{"formula": "rhombohedral As2Cs2K2Zn", "sg": "R-3m, rhombohedral", "xc": "r²SCAN", "unit cell volume (hexagonal axes) [Å³]": 863.2, "number of atoms in the cell": 21}
{"formula": "Ni2MnF6", "sg": "Cmmm", "xc": "GGA-PBE", "unit cell volume (Z = 4) [Å³]": 435.6}
{"formula": "monoclinic AuCrCuO5", "sg": "P2_1/m, monoclinic", "xc": "r2SCAN+U", "unit cell volume (Z = 2) [Å³]": 228.6, "volume per atom [Å³]": 14.29}
{"formula": "ErLa2O4Cl", "sg": "P4/mmm", "xc": "SevenNet-l3i5 (machine-learned potential)", "remark": "not the ground state", "unit cell volume [Å³]": 149.1, "number of atoms in the cell": 8}
{"formula": "rhombohedral HfN2Nb", "sg": "R-3m, rhombohedral", "xc": "GGA-PBE", "volume of the conventional unit cell (hexagonal axes, Z = 3) [Å³]": 134.9, "volume per atom [Å³]": 11.24}
{"formula": "Au", "sg": "Fm-3m", "xc": "OFR2", "volume of the conventional unit cell [Å³]": 68.65, "number of atoms in the cell": 4}
{"formula": "tetragonal Cu5F8In", "sg": "I-4, tetragonal", "xc": "r²SCAN", "conventional cell volume (Z = 2) [Å³]": 345.3}
{"formula": "orthorhombic AlCCa2Co2", "sg": "Immm, orthorhombic", "xc": "r²SCAN", "cell volume V (12 atoms) [Å³]": 214.1}
{"formula": "monoclinic Co2NiRhRu", "sg": "Cm, monoclinic", "xc": "r²SCAN", "cell volume V (Z = 2) [Å³]": 121.4}
{"formula": "tetragonal Ru4ZnZr5", "sg": "P4/mmm, tetragonal", "xc": "r²SCAN", "unit cell volume (10 atoms) [Å³]": 175.1}
{"formula": "rhombohedral ordered Ta0.5Nb0.5C", "sg": "R-3m, rhombohedral", "xc": "AM05", "volume of the conventional unit cell (hexagonal axes, 12 atoms) [Å³]": 132.2}
{"formula": "tetragonal Ta2Te", "sg": "P4/nmm, tetragonal", "xc": "vdW-DF3-opt2", "cell volume V [Å³]": 128.8, "number of atoms in the cell": 6}